Computed values

[PET-OMAD-S (machine-learned potential)] Al2Cu3Au2 (space group C2/m): frequency of the lowest Γ-point optical mode (negative values denote imaginary frequencies) = 74.45 cm^-1
[r2SCAN+rVV10 and HSE06] C4H8Cl2NpO3 (space group C2/c): static dielectric constant ε0 = 5
[r²SCAN] NbB5O10 (space group P21/c): hole effective mass at 4° from the c axis = 18 m0, b-axis hole mass mh,b = 18 m0
[HSE] C22H22N4NiO4 (space group P-1): calculated minimum direct band gap = 2.98 eV
[r2SCAN+U] BiNiIO6 (space group P-31c): shear modulus of elasticity = 63 GPa, Young's modulus E = 165 GPa
[r²SCAN] SnHfMg2O6 (space group R3): bandgap (r2SCAN, SOC not included) = 4.67 eV
[r²SCAN] VBiBaO5 (space group P-1): number of electrons in occupied 3d states per V atom = 3.0, mean energy of the filled vanadium 3d states measured from the valence band edge = -3.29 eV, number of electrons in occupied 2p states per O atom = 5.0, mean energy of the filled oxygen 2p states measured from the valence band edge = -2.19 eV
[PET-OMAD-S (machine-learned potential)] BiPd6Ti (space group P4/mmm), neutral missing palladium atom (VPd) (next to 8 Pd and 4 Ti), 32-atom simulation cell, with respect to the elemental phases: formation enthalpy = 2.1 eV